Simulation summary

We ran GGA-PBEsol on Y4ZnSi3 [P4/mmm] and found that its lowest optical-branch frequency at the BZ center (negative for an imaginary mode) is 74.80 cm-1.
We ran r²SCAN on In2CH2 [P-3m1] and found that its lowest optical-branch frequency at the BZ center (negative for an imaginary mode) is 106.1 cm-1.
We ran GGA-PBEsol on Ba$_{4}$Si$_{2}$SeS$_{7}$ [#1] and found that its lowest optical-branch frequency at the BZ center (negative for an imaginary mode) is 54.17 cm-1, its ε$_{∞}$ (isotropic average) is 5.216 and its n$_{∞}$ (orientational average) is 2.284.
When Au$_{2}$Co$_{4}$MnMgN$_{2}$ [#139] is calculated with r²SCAN, the lowest optical-branch frequency at the BZ center (negative for an imaginary mode) is 76.25 cm-1.
We ran SevenNet-0 (machine-learned potential) on HgMg$_{5}$O$_{6}$ [#187] and found that its lowest optical-branch frequency at the BZ center (negative for an imaginary mode) is -136.7 cm-1.
When ScZnAsO [P4/nmm] is calculated with GGA-PBEsol, the lowest optical-branch frequency at the BZ center (negative for an imaginary mode) is 42.44 cm-1.
We ran r²SCAN on AgCu5 [P4/mmm] (-1.5% uniaxial strain along [110]) and found that its lowest optical-branch frequency at the BZ center (negative for an imaginary mode) is 75.58 cm-1.
When Hg5S2Te3 [I-4m2] is calculated with Stillinger-Weber (force field), the lowest optical-branch frequency at the BZ center (negative for an imaginary mode) is 32.13 cm-1.
When La$_{2}$N [#164] is calculated with GGA-PBEsol, the lowest optical-branch frequency at the BZ center (negative for an imaginary mode) is 93.53 cm-1, the phonon-induced electrical resistivity parallel to the basal plane at 300 K is 29.87 uOhm cm, the phonon resistivity ρ$_{ph}$ parallel to c at T = 300 K is 42.95 uOhm cm, the λ is 0.368 and the electronic mean free path ℓ at 300 K is 5.186 nm.
When HgCdTe$_{2}$ [#115] (at 8 GPa) is calculated with DFT-LDA, the lowest optical-branch frequency at the BZ center (negative for an imaginary mode) is -27.36 cm-1.
We ran GGA-PBEsol on W$_{3}$TiSi$_{8}$ [#47] and found that its lowest optical-branch frequency at the BZ center (negative for an imaginary mode) is 146.4 cm-1, its λ is 0.210 and its electronic mean free path ℓ at 300 K is 13.05 nm.
We ran MACE-MPA-0 (machine-learned potential) on TaHfTiGe$_{6}$ [#3] (at 3 GPa) and found that its lowest optical-branch frequency at the BZ center (negative for an imaginary mode) is 97.16 cm-1.
When Sn$_{2}$Ag$_{3}$Pd$_{3}$ [#187] is calculated with GGA-PBEsol, the lowest optical-branch frequency at the BZ center (negative for an imaginary mode) is 35.94 cm-1, the phonon-induced electrical resistivity parallel to the basal plane at 300 K is 19.06 uOhm cm, the phonon resistivity ρ$_{ph}$ parallel to c at T = 300 K is 10.02 uOhm cm, the λ is 0.323 and the electronic mean free path ℓ at 300 K is 8.934 nm.
When In2SnF4 [I4/mmm] (on the lattice of In2PbF4) is calculated with r2SCAN+rVV10, the lowest optical-branch frequency at the BZ center (negative for an imaginary mode) is -72.53 cm-1.
When In$_{4}$PBi$_{2}$Sb [#115] is calculated with GGA-PBEsol, the lowest optical-branch frequency at the BZ center (negative for an imaginary mode) is 24.63 cm-1.
We ran DFT-LDA on GeSc$_{2}$Te$_{4}$ [#166] ((0001) in-plane biaxial strain of +1%) and found that its lowest optical-branch frequency at the BZ center (negative for an imaginary mode) is 45.59 cm-1.